{"compound": "strontium platinum americium oxide Sr₂PtAmO₆", "space_group": "P2₁/c, monoclinic", "method": "DFT (r2SCAN)", "VB effective density of states at room temperature [cm^-3]": 2.6e+20, "E(VB) − E(VB−1) in the spin channel of the valence-band maximum [eV]": 0.00, "magnitude of the VBM offset between spin channels [eV]": 0.47}
{"compound": "Na₂Cr₂AsS₆", "space_group": "C2/m, monoclinic", "method": "DFT (r2SCAN)", "VB effective density of states at room temperature [cm^-3]": 1.6e+20, "E(VB) − E(VB−1) in the spin channel of the valence-band maximum [eV]": 0.78, "magnitude of the VBM offset between spin channels [eV]": 0.59}
{"compound": "MnBO₃", "space_group": "P-1, triclinic", "method": "r²SCAN+U", "VB effective density of states at room temperature [cm^-3]": 4.1e+19, "E(VB) − E(VB−1) in the spin channel of the valence-band maximum [eV]": 0.19, "magnitude of the VBM offset between spin channels [eV]": 1.59}
{"compound": "potassium magnesium molybdenum fluoride KMgMoF₆", "space_group": "Imma, orthorhombic", "method": "r²SCAN+U", "VB effective density of states at room temperature [cm^-3]": 2.6e+20, "E(VB) − E(VB−1) in the spin channel of the valence-band maximum [eV]": 0.23, "magnitude of the VBM offset between spin channels [eV]": 2.85}
{"compound": "potassium thallium vanadium bromide K₃Tl₃VBr₈", "space_group": "R-3m, rhombohedral", "method": "r²SCAN+U+rVV10", "VB effective density of states at room temperature [cm^-3]": 5.1e+20, "E(VB) − E(VB−1) in the spin channel of the valence-band maximum [eV]": 0.00, "magnitude of the VBM offset between spin channels [eV]": 0.94}
{"compound": "KLiVCl6", "space_group": "C2", "method": "r²SCAN+U+rVV10", "VB effective density of states at room temperature [cm^-3]": 3.3e+20, "E(VB) − E(VB−1) in the spin channel of the valence-band maximum [eV]": 0.46, "magnitude of the VBM offset between spin channels [eV]": 0.54}
{"compound": "uranium plutonium oxide UPuO₄", "space_group": "R-3m, rhombohedral", "method": "r²SCAN+U", "VB effective density of states at room temperature [cm^-3]": 2.2e+20, "E(VB) − E(VB−1) in the spin channel of the valence-band maximum [eV]": 0.16, "magnitude of the VBM offset between spin channels [eV]": 2.50}
{"compound": "Ca₃Fe₂Si₄O₁₄", "space_group": "C2/c, monoclinic", "method": "r²SCAN+U", "VB effective density of states at room temperature [cm^-3]": 1.4e+20, "E(VB) − E(VB−1) in the spin channel of the valence-band maximum [eV]": 0.31, "magnitude of the VBM offset between spin channels [eV]": 0.24}
{"compound": "Cs2Mn3S4", "space_group": "C222", "method": "r²SCAN+rVV10", "VB effective density of states at room temperature [cm^-3]": 5.4e+19, "E(VB) − E(VB−1) in the spin channel of the valence-band maximum [eV]": 0.05, "magnitude of the VBM offset between spin channels [eV]": 0.32}
{"compound": "cesium calcium plutonium iodide Cs₂CaPuI₆", "space_group": "Fm-3m, cubic", "method": "r²SCAN+rVV10", "VB effective density of states at room temperature [cm^-3]": 8.6e+20, "E(VB) − E(VB−1) in the spin channel of the valence-band maximum [eV]": 0.00}
{"compound": "thorium protactinium oxide Th₄PaO₁₀", "space_group": "I4/m, tetragonal", "method": "DFT (r2SCAN)", "VB effective density of states at room temperature [cm^-3]": 2.2e+20}
{"compound": "Na₃UI₂Br₆", "space_group": "C2/m, monoclinic", "method": "r²SCAN+U", "VB effective density of states at room temperature [cm^-3]": 1.4e+21, "E(VB) − E(VB−1) in the spin channel of the valence-band maximum [eV]": 0.00, "magnitude of the VBM offset between spin channels [eV]": 0.00}
{"compound": "tantalum vanadium iron antimonide TaVFe₂Sb₂", "space_group": "Pm, monoclinic", "method": "DFT (r2SCAN)", "VB effective density of states at room temperature [cm^-3]": 3.4e+19, "E(VB) − E(VB−1) in the spin channel of the valence-band maximum [eV]": 0.01, "magnitude of the VBM offset between spin channels [eV]": 0.37}
{"compound": "CaNiIO6", "space_group": "P312", "method": "DFT (r2SCAN)", "VB effective density of states at room temperature [cm^-3]": 1.8e+20, "E(VB) − E(VB−1) in the spin channel of the valence-band maximum [eV]": 0.12, "magnitude of the VBM offset between spin channels [eV]": 0.77}
{"compound": "Ni₃Mn₂Nb(PO₄)₆", "space_group": "P1, triclinic", "method": "r²SCAN+U", "VB effective density of states at room temperature [cm^-3]": 1.4e+20, "E(VB) − E(VB−1) in the spin channel of the valence-band maximum [eV]": 0.04, "magnitude of the VBM offset between spin channels [eV]": 0.10}
{"compound": "sodium indium molybdenum fluoride Na₂InMoF₈", "space_group": "Cmmm, orthorhombic", "method": "r²SCAN+U", "VB effective density of states at room temperature [cm^-3]": 8.2e+20, "E(VB) − E(VB−1) in the spin channel of the valence-band maximum [eV]": 0.00, "magnitude of the VBM offset between spin channels [eV]": 2.92}